Simulation summary

Compound & Symmetry & Method & Remark & Magnetic moment [μB/formula unit] \\
\hline
silver chromium vanadium oxide AgCrVO₄ & Pmmn, #59 & r2SCAN+U & - & 0.00 \\
SrCu2P2 & I4/mmm & DFT (r2SCAN) & - & 0.00 \\
iron germanide Fe₂Ge₃ & P4̄c2, #116 & optB86b-vdW & - & 0.00 \\
La-Pd compound La₃Pd₂ & C2/m, #12 & DFT (r2SCAN) & - & 0.46 \\
Mn-Ni-Zn compound MnNi₆Zn₂ & Fmmm, #69 & DFT (r2SCAN) & - & 6.41 \\
Mn-Pt-Ni compound Mn₂PtNi₆ & C2/m, #12 & DFT (r2SCAN) & another spin order may be lower & 11.85 \\
titanium tantalum carbide Ti₂TaC₃ & P3̄m1, #164 & DFT (r2SCAN) & - & 0.00 \\
Np₂AsP & P4/mmm, #123 & LDA+SOC & another spin order may be lower & 6.52 \\
gallium niobium bromide GaNbBr₈ & Pmmn, #59 & r2SCAN+rVV10 & - & 0.00 \\
chalcopyrite MgSnP₂ & - & DFT (r2SCAN) & - & 0.00 \\
Lu-Zr compound LuZr₃ & Pm3̄m, #221 & DFT (PBE) & - & 0.00 \\
MoPt3 & C2/m & DFT (r2SCAN) & - & 0.00 \\
MoCu5 & R32 & hybrid DFT (HSE06) & another spin order may be lower & 2.47 \\
Bi4Cu3V2O14 & P-1 & DFT (r2SCAN) & - & 0.00 \\
thallium lead cadmium selenide Tl₂PbCdSe₄ & C2, #5 & r2SCAN+rVV10 & - & 0.00 \\
chromium telluride CrTe₂ & C2/m, #12 & r2SCAN+rVV10 & - & 0.00 \\
Fe-Ni-Pt compound Fe₂NiPt & P4/mmm, #123 & DFT (PBEsol) & - & 6.39 \\
chromium uranium fluoride CrUF₆ & C2/m, #12 & r2SCAN+U & - & 6.0 \\
HgTi₂N₂Cl₄ & C2/c, #15 & r2SCAN+rVV10 & - & 0.00 \\
Mn4As3 & C2/m & DFT (r2SCAN) & - & 4.2 \\
Sc-Mn-Al compound ScMn₂Al₅ & I4/mmm, #139 & PBEsol+SOC & - & 0.00 \\
cadmium aluminum chromium sulfide CdAlCrS₄ & P4₁22, #91 & DFT (r2SCAN) & - & 0.00 \\
ZnInO(PO₄) & C2/c, #15 & r2SCAN+rVV10 & - & 0.00 \\
La-Fe-Au compound La₆FeAu₂ & P2₁/c, #14 & DFT (r2SCAN) & - & 0.00 \\
MgGe(BO3)2 & R-3 & DFT (r2SCAN) & - & 0.00 \\
Rb6Cu4Pd5S12 & C2/m & r2SCAN+rVV10 & - & 0.00 \\
nickel tin oxide NiSnO₃ & R3̄, #148 & hybrid DFT (HSE06) & - & 0.00 \\
YMg4Co & Pmma & DFT (r2SCAN) & - & 0.9 \\
iron antimonide FeSb₃ & Im3̄, #204 & DFT (PBEsol) & other calculations of this phase find no net moment & 1.01 \\
CsPb2Cl4F & I4/mcm & r2SCAN+rVV10 & - & 0.00 \\
lithium iron arsenide LiFeAs & P4/nmm, #129 & DFT (r2SCAN) & - & 0.00 \\
Mg₄Sb₂O₉ & P3̄c1, #165 & DFT (r2SCAN) & - & 0.00 \\